DFT results

With r2SCAN+rVV10, we obtain for amorphous Hf59Si41 oxynitride with 33% N (remark: a learned potential made the glass; this method failed its lab check; its conductivities tend to be low) an AF thermal conductivity at 100 K of 0.321 W m-1 K-1, an AF thermal conductivity at 150 K of 0.438 W m-1 K-1, an AF thermal conductivity at 200 K of 0.529 W m-1 K-1, an AF thermal conductivity at 250 K of 0.599 W m-1 K-1, an AF thermal conductivity at 400 K of 0.726 W m-1 K-1 and an AF thermal conductivity at 500 K of 0.770 W m-1 K-1. With r2SCAN, we obtain for BeRb2GeO4 (Fddd, #70) an effective mass of holes in the a direction of 2.3 m0 and a m_h* along b of 11 m0. With r2SCAN, we obtain for the (101) surface of UMn2Si2 (I4/mmm) (ending in Mn over Si) an electron work function of 4.1 eV. With r2SCAN, we obtain for Ag3Ni2O4 (P63/mmc) a ħω_p of 2.95 eV, a root-mean-square Fermi velocity of 2.96 ×10⁵ m/s, a bulk resistivity × electron mean free path of 21.0 ×10⁻¹⁶ Ω m², a lowest plasma frequency ω_p of 1.09 eV, a largest principal value of ω_p of 3.53 eV and an electrical resistivity times electron mean free path (ρ·λ) for transport along the best axis of 15.0 ×10⁻¹⁶ Ω m². Calculations on VSeBr (C2/m, #12) with r2SCAN+rVV10 yield a vanadium site moment of 1.85 μ_B, a selenium site moment of -0.13 μ_B and a bromine site moment of -0.03 μ_B. Calculations on ZrK2Se3 (Cmcm, #63) with HSE06 yield a calculated direct gap E_g^dir of 1.95 eV and a calculated electronic band gap E_g with SOC included of 1.93 eV. With HSE06, we obtain for TiCu2Te3 (C2/m, #12) a calculated E_gap of 0.4 eV. With r2SCAN, we obtain for Mg2Cu7Al12 (P-6) a bulk modulus K of 85 GPa. With LDA, we obtain for Au2LiSbS4 (I-4, #82) a lowest zone-center optical phonon frequency (negative if imaginary) of -36.40 cm-1. Calculations on Fd-3m Gd2Sn2O7(110) with a Pm-3m Ti3AlN(110) overlayer with r2SCAN+rVV10 yield a shortest film–substrate distance of 1.86 Å and an interfacial dipole of -0.870 eV. Calculations on CuBa2As3 (Fmmm, #69) with r2SCAN+rVV10 yield an avg. Im ε_inter for λ from 800 to 2500 nm of 15. With r2SCAN+rVV10, we obtain for PaSc2K2S6 (C2/m, #12) a valence-band effective DOS at 300 K of 6.6e+20 per cm³, a spacing between the uppermost valence band and the next one of like spin of 2.31 eV and an absolute energy difference between the majority- and minority-spin VBMs of 2.23 eV.